First-principles data

ThNI (P4/nmm, No. 129) | MACE-MPA-0+D3(BJ) (machine-learned potential) | volume of the unit cell 153.6 Å³ | number of atoms in the cell 6
MgSr<sub>3</sub>O (Pm-3m, No. 221) | r²SCAN | volume of the unit cell 149.4 Å³ | number of atoms in the cell 5
SnAg<sub>2</sub>MgSe<sub>4</sub> (I-42m, No. 121) | r²SCAN | volume of the unit cell 437.9 Å³ | number of atoms in the cell 16
BiCuS<sub>2</sub> (R3m, No. 160) | PET-MAD-S 1.6 (machine-learned potential) | volume of the unit cell (hexagonal axes, 12 atoms) 284.2 Å³
sphalerite-type CdTe | rev-vdW-DF2 | volume of the unit cell (8 atoms) 281.8 Å³
TeOF2 (Pca21) | rVV10 | volume of the unit cell 258.8 Å³ | number of formula units Z 4
Ni (Fm-3m, No. 225) | WC | volume of the unit cell (4 atoms) 41.87 Å³
Ga<sub>2</sub>ZnSiAs<sub>4</sub> (I-42m, No. 121) | r2SCAN+rVV10 | volume of the unit cell 349.9 Å³ | number of formula units Z 2